formula  symmetry  case  functional  result
AlS  R3m  -  self-consistent phonons (a learned potential corrected by r2SCAN+rVV10, on DFT's structure as the potential relaxed it when warm)  SCPH phonon entropy Sph(600 K) from an ML potential with an r²SCAN correction 77.6 J/(mol K); SCPH lattice vibrational free energy at 600 K (r2SCAN-corrected machine-learned force field) -78.3 meV atom⁻¹; volume at 600 K from SCPH with an r2SCAN-corrected machine-learned potential 22.30 Å³/atom; degree of anharmonicity at 600 K (SCPH, machine-learned potential corrected to r2SCAN+rVV10) 0.274
BaZn2O3  Cmc21  temperature: 600  self-consistent phonons (a learned potential corrected by r2SCAN, on DFT's structure as the potential relaxed it when warm)  SCPH phonon entropy Sph(600 K) from an ML potential with an r²SCAN correction 252.0 J/(mol K); SCPH anharmonicity σ at T = 600 K excluding zero-point fluctuations (interatomic potential corrected to the r2SCAN level) 0.35